Computed values

r2SCAN meta-GGA predicts that Nb₄AlSn (space group No. 97) has a volume of 18.6 Å³ per atom.

r2SCAN with spin–orbit coupling gives holes in the valence band of SrCaSn (space group No. 62) (remark: The undoped crystal's own electrons and holes change the coefficient by 10 μV/K or more up to 10¹⁸ per cm³ at 600 K and up to 10¹⁹ at 900 K, and the second set's often at heavier doping and lower temperature too. Those values, of which some even have their sign reversed, hang on the gap, and on giving electrons and holes the same relaxation time. r2SCAN usually makes a gap too narrow. HSE06 gives these bands a gap of 0.64 eV) a highest power factor over relaxation time (300 K) of 5.4 ×10¹⁰ W/(m K² s), a highest power factor over relaxation time (600 K) of 12 ×10¹⁰ W/(m K² s) and a highest power factor over relaxation time (900 K) of 18 ×10¹⁰ W/(m K² s).

r2SCAN meta-GGA predicts that ZrMnIr₂ (space group No. 123) has a reflectance (450 nm) of 58 %, a reflectance (550 nm) of 54 %, a reflectance (633 nm) of 52 % and a reflectance (650 nm) of 52 %.

r2SCAN+rVV10 gives Ni4P5 (space group C2/m) (no spin) a volume of 12.7 Å³ per atom.

HSE06 hybrid DFT gives Rb₃SmP₂S₈ (space group No. 4) an electronic permittivity of 3.88, a refractive index of 1.97, a birefringence of 0.124, a reflectance below the gap of 0.106 and an electronic polarisability of 43.2 Å³ per formula unit.

r2SCAN meta-GGA predicts that a Fe_{Zn} center in hexagonal ZnTe (space group No. 186) (25% Fe-doped) has a net spin moment of the cell of 4 μB and a largest spin moment on one atom of 3.502 μB.

r2SCAN+rVV10 predicts that Tl2InSbCl6 (space group R3) has an energy above hull of 141 meV/atom, a cohesive energy of 2.91 eV/atom, a density of 4.77 g/cm³ and a formation energy with spin-orbit coupling of -1.064 eV/atom.

r2SCAN+rVV10 predicts that RbCdCl3 (space group Pnma) has a field gradient Vzz (Rb) of -2.54 ×10²¹ V/m², a field gradient's asymmetry (Rb) of 0.73, a quadrupole coupling size (Rb) of 8.19 MHz, a highest NQR line (Rb) of 4.44 MHz, a field gradient Vzz (Cd) of -5.18 ×10²¹ V/m² and a field gradient's asymmetry (Cd) of 0.87.

r2SCAN meta-GGA gives KReF₈ (space group No. 129) a mean Bader basin volume (K) of 19.7 Å³, a mean Bader basin volume (Re) of 7.5 Å³ and a mean Bader basin volume (F) of 13.1 Å³.

GGA-PBEsol predicts that ScAgGa (space group No. 44) has a volume of 18.0 Å³ per atom.

r2SCAN meta-GGA predicts that Sc₂Ga₃Al (space group No. 194) has a states at the Fermi level of 0.49 per eV per atom.

r2SCAN+rVV10 predicts that a TiIr₃(100)/ScNiBi(100) stack (remark: this method failed a lab check: work of separation) has a work of separation of 3.56 J/m².

r2SCAN meta-GGA predicts that Zr₂Te (space group No. 62) has a rms displacement at 298 K (Zr, a) of 0.075 Å, a rms displacement at 298 K (Zr, b) of 0.076 Å, a rms displacement at 298 K (Zr, c) of 0.073 Å, a rms displacement at 298 K (Te, a) of 0.071 Å, a rms displacement at 298 K (Te, b) of 0.070 Å and a rms displacement at 298 K (Te, c) of 0.073 Å.

rVV10 predicts that C7H7BrN2S (space group P-1) (at 3 GPa) has a computed smallest direct gap of 2.934 eV.

r2SCAN meta-GGA gives La₂CdRhO₆ (space group No. 14) an effective density of valence states at 300 K of 6.4e+19 per cm³, a distance to the next valence band of its spin of 0.09 eV and a distance to the valence top of the other spin of 0.24 eV.

rVV10 predicts that C₄H₂₁NO₆ (space group No. 11) (at 0.5 gigapascals) has a lowest optical phonon at the zone centre (negative if imaginary) of 46.30 cm⁻¹.

r2SCAN meta-GGA predicts that NbPtCu₄ (space group No. 216) (biaxial ε∥ = -0.8%, (110) plane) (remark: without LO-TO splitting) has a top optical phonon of 387 cm⁻¹.

r2SCAN meta-GGA predicts that K₂NpTa₃O₁₂ (space group No. 166) has a mean Bader charge (K) of 0.93 e, a mean Bader charge (Np) of 2.99 e, a mean Bader charge (Ta) of 3.07 e and a mean Bader charge (O) of -1.17 e.

r2SCAN meta-GGA gives V₂NiRh (space group No. 123) a field gradient Vzz (V) of 1.12 ×10²¹ V/m², a field gradient's asymmetry (V) of 0.33, a quadrupole coupling size (V) of 1.40 MHz, a highest NQR line (V) of 0.297 MHz, a field gradient Vzz (Ni) of -0.05 ×10²¹ V/m² and a field gradient's asymmetry (Ni) of 0.00.

r2SCAN with the coupling to phonons predicts that CoGe₂ (space group No. 225) has a Sommerfeld coefficient γ in r2SCAN, with any correction for spin-orbit coupling of 4.64 mJ/(mol K²).

r2SCAN+rVV10 predicts that P63/mmc Ti2InN(0001) on F-43m BeTe(110) (remark: this method failed a lab check: work of separation) has a work of separation of 2.14 J/m².

r2SCAN meta-GGA gives Ti₂CrPtN (space group No. 123) (remark: With all its spins parallel, the crystal lies 67 meV per spin above this order in r2SCAN, which is far less than in the model. So its spins don't follow the model, and none of these values can be relied on) a Curie Weiss temperature of -518 K.

r2SCAN shifted to the HSE06 gap predicts that Rb₂(PF₆)Cl (space group No. 12) has a refractive index at 589 nm (perpendicular to the ab plane) of 1.44, a refractive index at 589 nm (along b) of 1.46 and a refractive index at 589 nm (along a) of 1.46.

r2SCAN meta-GGA gives AuIr in contact with a-HfO₂ (remark: a learned potential made the glass; this method failed a lab check: effective work function on HfO₂) an effective work function of 4.71 eV.